DFT results

According to PBEsol+DMFT, Co (Pm-3n) has an electronic heat capacity coefficient γ of 22.09 mJ/(mol K²). In the lab, Co (hex, P63/mmc) shows a Sommerfeld coefficient of 4.7 mJ/(mol K²).
According to r2SCAN, harmonic, at constant volume, Zr3GeN (Cmcm) has a harmonic heat capacity at 298 K by r2SCAN of 110.0 J/(mol K).
According to DFT (r2SCAN), Pt$_{4}$La$_{2}$As$_{3}$P (P$\bar{4}$m2) has an energy above hull of 91 meV/atom, a cohesive energy of 5.31 eV/atom, a states at Fermi level of 0.27 per eV per atom, an unenhanced Sommerfeld coefficient of 6.3 mJ/(mol K²), a density of 11.25 g/cm³ and a formation energy with spin-orbit coupling of -1.031 eV/atom.
According to r2SCAN+rVV10, the lithium thallium uranium selenide LiTl$_{3}$U$_{2}$Se$_{6}$ (C2/m) has an energy above hull of 0.0 meV/atom, a cohesive energy of 4.22 eV/atom, a states at Fermi level of 0.19 per eV per atom, an unenhanced Sommerfeld coefficient of 5.3 mJ/(mol K²), a density of 7.66 g/cm³ and a formation energy with spin-orbit coupling of -1.116 eV/atom.
At the r2SCAN, harmonic, at constant volume level, double perovskite CaBa$_{2}$TeO$_{6}$ shows a harmonic heat capacity at 298 K by r2SCAN of 200 J/(mol K).
According to DFT (r2SCAN), o-zirconium ruthenium phosphide (ZrRuP) has a vibrational entropy (50 K) of 4.5 J/(mol K), a vibrational entropy (100 K) of 21.6 J/(mol K), a vibrational entropy (200 K) of 56.4 J/(mol K), a vibrational entropy (298 K) of 81.9 J/(mol K), a vibrational entropy (600 K) of 131.4 J/(mol K) and a vibrational entropy (1000 K) of 169.2 J/(mol K).
At the PET-OMAD-S (machine-learned potential) level, YAl (Pm-3m) shows a mean linear thermal expansion coefficient at 300 K of 13.65 10⁻⁶/K, a mean Grüneisen parameter at 300 K of 1.448, a heat capacity at constant pressure at 300 K of 47.48 J/(mol K) and an entropy at 298.15 K of 65.10 J/(mol K).
According to PBEsol+DMFT, the vanadium gallium nitride V$_{3}$GaN (Cmcm) has an electronic heat capacity coefficient γ of 13.980 mJ/(mol K²).